Calculations on YScS<sub>3</sub> [Pnma, No. 62] (temperature: 300 K) with r²SCAN yield a 3rd-order/2nd-order force ratio in percent for thermal displacements with classical statistics of 16, a percent of heat-carrying phonon scattering due to four-phonon processes of 9 and a percentage contribution of tunneling to thermal conductivity of 14.